Simulation summary

- Ruddlesden–Popper Ti2Sr3O7, Ti 2p, reference: titanium, in space group 194: DFT (r2SCAN) binding energy from the valence band top 455.31 eV, binding energy shift 1.51 eV, initial state part of the shift -0.33 eV, screening part of the shift 1.84 eV